Computed values

1. Cu2 Mg1 Se3 Si1 Te1 (space group Cm, #8), substitutional Li impurity at the Mg site (Li<sub>Mg</sub>): r²SCAN with HSE06 band edges transition level above valence band (0/-1) 0.08 eV, transition level below conduction band (0/-1) 1.70 eV
2. Am1 Ba3 O9 Sc2 (space group P-3m1, #164): r²SCAN shifted to the HSE06 gap refractive index at 589 nm (across c) 2.34, refractive index at 589 nm (along c) 2.33